Simulation summary

1. SrZn2As2 in P-3m1: r2SCAN rate of change of the top mode's frequency with pressure 5.7 cm-1/GPa, γi of the highest-frequency mode 1.82, minimum mode Grüneisen parameter γ_min (ω ≥ 50 cm-1) 0.9, B0 62 GPa
2. PdS₆Ta₂ in C2/m, no. 12, Ru on the Ta site (Ru_Ta), 1 in 6: r2SCAN+D3(BJ) ΔE_sub 3.49 eV
3. Ni₇Pt₄ in P1̄, no. 2, (013̄)-oriented surface: r2SCAN vacuum work function 5.06 eV
4. CdSe(0001̄) covered by Cd: r2SCAN with HSE06 band edges (remark: this method failed a lab check: a barrier's change between two contacts on one III–V crystal; this method failed a lab check: a barrier's change between two nitrides or other such compounds on Si or Ge) n-type Schottky barrier height 0.312 eV, p-type Schottky barrier height 1.10 eV
5. Al₂Cu₅Pd in Pbam, no. 55: r2SCAN number of electrons in occupied 4d states per Pd atom 9.4, Pd 4d-band center vs. EF (occupied states) -3.92 eV, number of electrons in occupied 3d states per Cu atom 9.7, Cu 3d-band center vs. EF (occupied states) -3.42 eV, number of electrons in occupied 3p states per Al atom 2.6, Al 3p-band center vs. EF (occupied states) -4.19 eV
6. ordered RuGa₀.₅Al₀.₅ in P4/mmm, no. 123: r2SCAN N(EF) 0.80 per eV per atom
7. Au₃BaIn₄ in P4/mmm, no. 123: r2SCAN heat of formation -0.54 eV atom⁻¹
8. BaO₄SnSr in Cmcm, no. 63: r2SCAN lowest optical-branch frequency at the BZ center (negative for an imaginary mode) -52.60 1/cm